Q: What does HSE06 give for CsYW2O8 (P-3m1)?
A: The net magnetic moment is 0.00 μB/formula unit.